Formula; Symmetry; Case; Functional; Remark; Result; measured
tetragonal YAg2GaS4; I-4, tetragonal; lattice fixed to that of ScAg2GaS4; HSE06; without LO-TO splitting; highest phonon wavenumber at q = 0 (without LO–TO splitting) 366 cm-1; -
Sr3Cr2HfO9; C2; -; r2SCAN+U; -; "b-axis hole effective mass 1.8 m_e; hole effective mass along a direction 14° from [10−1] 9.7 m_e"; -
cubic SrLa3Ni; Pm-3m, cubic; -; r2SCAN; -; "reflectance at 450 nm 56 %; reflectance at 550 nm 52 %; reflectance at 633 nm 57 %; reflectance at 650 nm 57 %"; -
SrZrN2; I41/amd; -; r2SCAN; -; computed band gap 0.20 eV; -
trigonal BaTa2O6; P-31m, trigonal; -; r2SCAN; -; "crystallographic density D_x 7.02 g/cm³; energy above the convex hull of competing phases 17 meV atom⁻¹; cohesion energy 7.15 eV per atom"; BaTa2O6 (hexagonal, P6/mmm): density 7.65 g/cm³ (experimental density)
orthorhombic NbW2MoS8; Pmm2, orthorhombic; S_W (q = 0) center (site 1 of 2), vs. pure elements, 24 atoms/cell; rev-vdW-DF2; -; defect formation enthalpy ΔH_f 5.40 eV; -
Ti3Pd4Sn2; P-3m1; -; r2SCAN; -; "lightness (L*) 75; CIELAB red-green coordinate a* -1; CIE b* 1; CIELAB chroma C* 2"; -
tetragonal Ca2Rh3PtSi4; P-4m2, tetragonal; -; r2SCAN; -; product of resistivity and electron mean free path along the least favourable axis 24.2 ×10⁻¹⁶ Ω m²; -
Ge3Si; P-4m2; (100) surface, ending in 2 Ge over GeSi, from the bulk band edges; HSE06; -; valence band maximum below the vacuum level 4.89 eV; -
orthorhombic CuTaS3(102) surface; Pnma, orthorhombic; terminated by S over S, from the bulk band edges; r2SCAN; -; valence band maximum below the vacuum level 5.84 eV; -
rhombohedral Rb3Y3NpSe8; R-3m, rhombohedral; -; r2SCAN+rVV10; -; magnetic moment per atom 0.00 Bohr magnetons per atom; -
TiN/AlN (10-10) Schottky junction; -; -; r2SCAN; -; interface energy E_int 2.04 J/m^2; -
cubic HfNbMo2; Fm-3m, cubic; -; r2SCAN; -; electrical resistivity at 300 K 12.8 micro-ohm cm; -
cubic TiNi4Ir; F-43m, cubic; -; r2SCAN; -; "first-neighbor distance r(Ni–Ni) 2.31 angstrom; distance between the nearest nickel and iridium atoms 2.72 angstrom; distance between the nearest titanium and nickel atoms 2.72 angstrom"; -
Zn5TeSe4; R3m; -; r2SCAN; -; "bandgap pressure coefficient α_P 46.4 meV/GPa; computed band-gap deformation potential dE_g/d ln V -2.84 eV; computed dE_g^dir/d ln V -2.84 eV; bulk modulus (K) 61.2 GPa"; -
A15 V3Rh; -; -; r2SCAN; -; "real part ε_1 of the complex permittivity for 633 nm light -15; imaginary relative permittivity (2nk) at 633 nm 42"; -
tetragonal Rb2NaHoF6; I4/m, tetragonal; -; r2SCAN; -; electron effective mass m* 0.51 m_e; -
cubic ordered In0.875Ga0.125P; F-43m, cubic; Mn_Ga center, growth conditions giving the lowest defect formation energy; r2SCAN+rVV10 with HSE06 band edges; -; E_form at the VBM (q = -1) 1.25 eV; -
orthorhombic Hf7As2P2; Imm2, orthorhombic; -; r2SCAN; -; computed band gap 0.00 eV; -
rhombohedral KLi2Sb; R-3m, rhombohedral; -; LDA; -; cell volume per atom 25.3 Å^3/atom; -
monoclinic Ag2Nb4O11; Cc, monoclinic; -; r2SCAN; signs depend on the cell's orientation; "r33 (electronic contribution) 1.96 pm/V; r42 (electronic contribution) 0.28 pm/V; r31 (electronic contribution) 0.14 pm/V; r62 (electronic contribution) 0.27 pm/V; r11 (electronic contribution) 0.27 pm/V; r23 (electronic contribution) 0.28 pm/V"; -
tetragonal Ta3Co5B2(001) surface; P4/mbm, tetragonal; terminated by Ta3B2 over 5 Co; r2SCAN; -; work function Φ 4.16 eV; -
orthorhombic Ti2Pd8P; Immm, orthorhombic; -; r2SCAN; -; "average QTAIM atomic volume of Ti 9.7 Å^3; average QTAIM atomic volume of Pd 16.7 Å^3; average QTAIM atomic volume of P 12.1 Å^3"; -
orthorhombic Ni5RuAl6; Cmmm, orthorhombic; -; r2SCAN; -; "average Bader charge of Ni -1.71 e; average Bader charge of Ru -3.00 e; average Bader charge of Al 1.92 e"; -
hexagonal FeGe; P6/mmm; at 600 K; r2SCAN; "metallic, and in good metals electrons carry most of the heat; the lattice part leaves out scattering by electrons, so may be too high"; "lattice thermal conductivity (κ_l) along [100] 4.0 W/m·K; κ_ph ∥ b 4.0 W/m·K; c-axis phonon thermal conductivity k_ph 4.5 W/m·K"; -
Nb3Te0.75Rh0.25; Pm-3n, cubic; random alloy; r2SCAN; -; formation energy per atom -0.23 eV per atom; -
tetragonal Sr2HfGeO6(100) surface; P4/mmm, tetragonal; terminated by Sr2O2 over HfGeO4, from the bulk band edges; r2SCAN; -; surface EA 1.41 eV; -
YCu2B2C; I4/mmm; -; r2SCAN; -; "imaginary dielectric function ε_2 (interband only) at 3 eV 13; imaginary dielectric function ε_2 (interband only) at 5 eV 6.8"; -
monoclinic AgZnGaTe3; Cm, monoclinic; Al_Zn center, growth conditions giving the lowest defect formation energy; r2SCAN+rVV10 with HSE06 band edges; -; "E_form at the VBM (q = +1) -0.01 eV; E_form at the VBM (q = 0) 0.95 eV"; -
monoclinic CsH2PO3; P2_1/c, monoclinic; -; r2SCAN; -; electron effective mass m* 3.10 m_e; -
monoclinic Cu2CdSnSeS3(20-1) surface; Cm, monoclinic; terminated by CdSnS2 over Cu2SeS, from the bulk band edges; HSE06; -; valence band maximum below the vacuum level 5.54 eV; -
trigonal AcZrNbO6; P-31c, trigonal; -; PBE0, of the electrons alone, at long wavelengths; -; "n_max − n_min 0.163; RI 1.979"; -